| compound | space group | case | functional | remark | result |
|---|---|---|---|---|---|
| Sr2Rh12As7 | P-6 | - | DFT-r2SCAN | - | plasma frequency 1.83 eV; rms Fermi velocity 1.82 ×10⁵ m/s; resistivity times mean free path 30.0 ×10⁻¹⁶ Ω m²; lowest plasma frequency 1.72 eV; highest plasma frequency 2.02 eV; resistivity times mean free path along best axis 24.7 ×10⁻¹⁶ Ω m² |
| P4mm BaTiO₃(100)/F4̄3m ScPtSb(100) stack | - | - | r2SCAN+rVV10 with HSE06 band edges | - | valence offset (film less substrate) -3.71 eV; conduction offset (film less substrate) -1.20 eV |
| Br2 H1 La1 | P6₃/mmc | for T = 600 K | r2SCAN+rVV10 | - | lattice thermal conductivity 2.8 W/(m K); isotopically pure lattice thermal conductivity 2.8 W/(m K); lattice thermal conductivity in 100 nm grains 2.1 W/(m K); lattice thermal diffusivity 1.9 mm²/s; isochoric heat capacity 1.49 MJ/(m³ K); heat capacity weighted anharmonic linewidth percent of frequency 3.7 |
| Bi1 Mn1 Pd4 | C2/m | - | DFT-r2SCAN | - | elastic constant (C46) -11.6 GPa |
| As2 Hf1 Ra1 | R3̄m | - | r2SCAN+rVV10 | - | energy of formation -1.17 eV per atom |
| P2₁3 PtAl(100) deposited on I4̄2d AgInS₂(110) | - | - | r2SCAN+rVV10 with HSE06 band edges | this method failed a lab check: a barrier's change between two metals on one substrate | electron barrier 0.317 eV; hole barrier 1.14 eV |
| Li2HgGeS2Se2 | Fmm2 | +1% biaxial strain in the (001) plane | DFT (LDA) | - | mean electron mass 0.16 electron masses |
| Ag2 La3 Ru1 | P2/m | - | DFT-r2SCAN | - | interband ε2 (3 eV) 11; interband ε2 (5 eV) 6.4 |
| Cu1 Fe1 Ni3 | P2₁/m | - | r2SCAN + spin-orbit coupling | - | orbital moments (spins along b, Cu) 0.001 μB |
| MoPt9In2 | P4/mmm | - | r2SCAN + spin-orbit coupling | - | magnetic anisotropy constant 0.31 MJ/m³; magnetic anisotropy energy 0.37 meV per magnetic atom |
| Br1 Cs1 F6 | R3̄m | +2.25% biaxial strain parallel to (112̄0) | SG4 | - | lowest optical phonon at the zone centre (negative if imaginary) -27.43 cm⁻¹ |
| I8 K1 Pb2 Y1 | P2/m | - | r2SCAN+rVV10 | - | mean Bader charge (K) 0.82 e; mean Bader charge (Pb) 1.05 e; mean Bader charge (Y) 1.98 e; mean Bader charge (I) -0.61 e |